According to rVV10, Br3 I1 Pt1 in C2/m has a volume of the unit cell (Z = 4) of 574.4 Å³. At the PET-OMat-S (machine-learned potential) level, CrPt$_4$PdP (chromium platinum palladium phosphide) in P4/mmm shows a volume of the unit cell (7 atoms) of 106.9 Å³. At the SevenNet-l3i5 (machine-learned potential) level, B11 TiAu in P4/nmm shows a volume of the unit cell of 68.93 Å³, a number of atoms in the cell of 4 and a volume per atom of 17.23 Å³. According to DFT-PBE, PdTeSe in P3m1 has a volume of the unit cell (Z = 1) of 68.01 Å³ and a volume per atom of 22.67 Å³. At the DFT-r2SCAN level, AlBiO4 in P3121 shows a volume of the unit cell (18 atoms) of 276.7 Å³. According to PET-OMat-S (machine-learned potential), intermetallic Sc$_2$FePt in P4/mmm has a volume of the unit cell of 65.88 Å³, a number of atoms in the cell of 4 and a volume per atom of 16.47 Å³. At the DFT (LDA) level, AlGa3S4Br4 in Cm shows a volume of the unit cell (24 atoms) of 574.2 Å³. According to DFT-HSE06, AuBiTe$_3$ (gold bismuth telluride) in Cmc2$_1$ has a volume of the unit cell of 690.0 Å³ and a number of formula units Z of 4. At the AM05 level, intermetallic IrPtNi$_2$Al$_4$ in R-3m shows a volume of the unit cell (hexagonal axes) of 309.8 Å³, a number of formula units Z of 3 and a volume per atom of 12.91 Å³. According to DFT-r2SCAN, intermetallic ZrRh in Cmcm has a volume of the unit cell of 289.1 Å³, a number of atoms in the cell of 16 and a volume per atom of 18.07 Å³. According to DFT-PBEsol, intermetallic TiW$_3$ in Fm-3m has a volume of the unit cell of 248.4 Å³, a number of atoms in the cell of 16 and a volume per atom of 15.53 Å³. At the DFT-r2SCAN level, Mo$_2$F (molybdenum fluoride) in P-3m1 shows a volume of the unit cell (3 atoms) of 39.72 Å³.